Sr$_2$Y$_2$Sn$_2$S in I4/mmm by r²SCAN → interband ε2 (3 eV) 8.6, interband ε2 (5 eV) 5.2
ScV2O6 in Cm, at 300 K by r2SCAN+U → frequency below which heat is carried in 100 nm grains (50%) 93 cm-1, frequency below which heat is carried in 100 nm grains (90%) 537 cm-1
CaZn$_2$P$_2$(0001) on a BAs(111)B substrate by r2SCAN+rVV10 → work of separation 1.37 J/m², shortest distance across 1.70 Å, interface dipole -1.06 eV
TlGaTe$_2$ in P3m1 by r2SCAN+rVV10 → lowest optical phonon at the zone centre (negative if imaginary) 15.68 cm⁻¹
CaSbO(AsO$_4$) in P2$_1$2$_1$2$_1$ by r²SCAN → energy above hull 102 meV/atom, cohesive energy 4.63 eV/atom, density 4.41 g/cm³, formation energy with spin-orbit coupling -1.912 eV/atom
AuAlTe$_2$ in P-1 by r2SCAN+rVV10 → mean electron effective mass 0.39 electron masses
Hf$_2$ZrNiPd$_3$As$_4$ in Pm by r²SCAN → field gradient Vzz (Zr) -2.58 ×10²¹ V/m², field gradient's asymmetry (Zr) 0.14, quadrupole coupling size (Zr) 11.0 MHz, highest NQR line (Zr) 3.28 MHz, field gradient Vzz (Ni) 4.21 ×10²¹ V/m², field gradient's asymmetry (Ni) 0.28
CaV$_2$O$_4$ in P2$_1$/c by r2SCAN+U → shear modulus 102 GPa, Young's modulus 258 GPa, Poisson ratio 0.27, density 4.61 g/cm³, hydrostatic bulk modulus 183 GPa, universal anisotropy index 0.05
RbSn$_3$As$_3$ in Pnma by r2SCAN+rVV10 shifted to the HSE06 gap → refractive index at 589 nm (along a) 3.90, refractive index at 589 nm (along b) 5.17, refractive index at 589 nm (along c) 4.24
Pd$_4$AuIn in C2/m by LAK → density of states within about 0.2 eV of the Fermi level 0.374 states/eV per atom
Mg2HfO4 in Fd-3m, holes by HSE06+SOC → highest power factor over relaxation time (300 K) 36 ×10¹⁰ W/(m K² s), highest power factor over relaxation time (600 K) 43 ×10¹⁰ W/(m K² s), highest power factor over relaxation time (900 K) 42 ×10¹⁰ W/(m K² s)
V$_5$W$_2$Ir in I4/mmm by r²SCAN → colour CIELAB (L*) 81, colour CIELAB (a*) 2, colour CIELAB (b*) 4, colour CIELAB (C*) 4
TaPd$_2$ in Cmcm by r²SCAN (remark: doubtful: this method may have relaxed the cell to another structure than the given one) → density of states within about 0.4 eV of the Fermi level 0.470 states/eV per atom
SrCa$_4$Ag$_5$ in P4/mmm by r²SCAN → volume 25.9 Å³ per atom
Ba$_2$ScTiO$_6$ in Fm-3m by r²SCAN → lattice constant a 8.170 Å
Cs2LiInCl6 in R-3m by r2SCAN+rVV10 → electron density of states mass 1.2 m_e, effective density of conduction states at 300 K 3.2e+19 per cm³, distance to the next conduction band 0.34 eV, hole mass 3.9 m_e, hole density of states mass 3.1 m_e, effective density of valence states at 300 K 1.4e+20 per cm³
HfCrSi in P-62m by r²SCAN → net magnetic moment 0.61 μB per atom
quartz-type BAsO$_4$, point defect $\mathrm{F_{O}}$, site 6c at 0.08 0.69 0.78, in the growth that favours it most by r2SCAN with HSE06 band edges → formation energy with Fermi level in mid gap 1.27 eV
In$_4$SbTe$_3$ in I4/mmm by r2SCAN+rVV10 → states at the Fermi level per eV per atom of its element (In 5s) 0.22, states at the Fermi level per eV per atom of its element (In 5p) 0.16, states at the Fermi level per eV per atom of its element (Sb 5s) 0.024, states at the Fermi level per eV per atom of its element (Sb 5p) 0.25, states at the Fermi level per eV per atom of its element (Te 5s) 0.019, states at the Fermi level per eV per atom of its element (Te 5p) 0.24
La$_5$Sc$_4$Ga$_4$ in I4/m by r²SCAN → log moment slope with log volume 1.78, hydrostatic bulk modulus 50.5 GPa
RbAgHg2Br6 in C2/c by r2SCAN+rVV10 → energy above hull 78 meV/atom, cohesive energy 2.19 eV/atom, density 5.18 g/cm³, formation energy with spin-orbit coupling -0.747 eV/atom
calcium ferrite-type MgAl$_2$O$_4$ in Pnma, point defect $\mathrm{Mg_{i}}$ by r2SCAN with HSE06 band edges (remark: further charges may be stable) → zero phonon line (hole capture at charge +1) 6.00 eV, relaxation energy (hole capture at charge +1) 1.76 eV, mean phonon energy (hole capture at charge +1) 69 meV, lower bound on the Huang Rhys factor (hole capture at charge +1) 25.6, classical barrier to nonradiative capture (hole capture at charge +1) 2.55 eV, emission peak if radiative (hole capture at charge +1) 4.24 eV
M′-type NdTaO$_4$ by r²SCAN → rms displacement along one axis at 0 K (Nd) 0.030 Å, rms displacement along one axis at 0 K (Ta) 0.027 Å, rms displacement along one axis at 0 K (O) 0.055 Å
Rb$_4$CaMn$_3$F$_{12}$ in Im-3m by r2SCAN+U → energy above hull 2 meV/atom, density 4.06 g/cm³
Ag3MnF8 in R-3 by r2SCAN+U → mean phonon frequency (Ag) 100 cm-1, mean phonon frequency (Mn) 366 cm-1, mean phonon frequency (F) 270 cm-1
ZrW4O12 in I4/mmm, (110) surface, ending in O over 2 W and, on the other side, ending in 4 O over ZrW2O2 by r²SCAN → mean surface energy 1.42 J/m², mean tensile surface stress averaged over directions -0.2 N/m
(131)-oriented Mn$_2$Ir surface in Cmcm, Mn$_2$Ir termination above Mn$_2$Ir by r²SCAN → tensile surface stress averaged over directions 1.2 N/m
MnScCrTe$_4$ in Imma by HSE06 → calculated band gap 0.16 eV
sellaite (MgF$_2$), point defect $\mathrm{H_{i}}$ by r2SCAN with HSE06 band edges (remark: further charges may be stable) → transition level above valence band (+1/-1) 6.67 eV, transition level below conduction band (+1/-1) 2.81 eV
MnNiZnGa in F-43m by r²SCAN → site moments (Mn) 3.70 μB, site moments (Ni) 0.35 μB, site moments (Ga) -0.05 μB
TaAs$_2$(100) on a Sr$_2$NI(0001) substrate by r2SCAN+rVV10 → shortest distance across 3.05 Å, interface dipole 0.97 eV
Zn$_2$OS in I-42d by r²SCAN → density 4.88 g/cm³, energy above competing phases 65 meV/atom, cohesive energy 3.43 eV/atom